First-principles data

2H-AlN, Sc–Sc complex (Sc_{Al}–Sc_{Al}) | DFT-r2SCAN | association energy for Sc_{Al}⁰ + Sc_{Al}⁰ → (Sc_{Al}-Sc_{Al})⁰ (isolated defects minus complex): -0.01 eV
orthorhombic SbS (Pbcn) | r2SCAN+D4 | theoretical density: 4.89 g cm⁻³ | energy above the convex hull of competing phases: 15 meV atom⁻¹
tetragonal Mg2InGa (P4/mmm) | DFT-r2SCAN | width of the hyperbolic frequency range: 0.00 eV | average imaginary part of the interband relative permittivity (800–2500 nm): 21
monoclinic Zr2O(AsO4)2 (C2/m), 300 K | DFT-r2SCAN | frequency at which the normalised accumulated lattice thermal conductivity for 100 nm crystallites reaches 50%: 78 cm⁻¹ | frequency at which the normalised accumulated lattice thermal conductivity for 100 nm crystallites reaches 90%: 289 cm⁻¹
rhombohedral NiSc2TiO6 (R3) | r2SCAN+U | bandgap pressure coefficient α_P: -2.5 meV/GPa | theoretical band-gap deformation potential dE_g/d ln V: 0.47 eV | theoretical direct band gap deformation potential ∂E_g,dir/∂ln V: 0.68 eV | volume scaling exponent of the magnetic moment: 0.04 | inverse volume compressibility: 186 GPa
trigonal TiW2 (P-3m1) | DFT-r2SCAN | C_abs/V of a small sphere in water (400–700 nm): 12 μm²/μm³ | C_abs/V of a small sphere in water (700–1350 nm): 4.4 μm²/μm³
orthorhombic Sr3Ni2Ga9 (Immm) | DFT-r2SCAN | mean atoms-in-molecules (AIM) basin volume for Sr: 18.8 Å^3 | mean atoms-in-molecules (AIM) basin volume for Ni: 16.7 Å^3 | mean atoms-in-molecules (AIM) basin volume for Ga: 21.0 Å^3
tetragonal Mg3Rh4Ge (P4/mmm) | DFT-r2SCAN | ħω_p (intraband, unscreened): 5.71 eV | lowest of the three principal unscreened plasma energies: 5.50 eV | lowest bulk plasmon energy: 18.34 eV | −ε′/ε″ (633 nm): 0.15 | solar energy absorption of an opaque layer: 41 % | light transmittance τ_v of a 10 nm layer: 27 %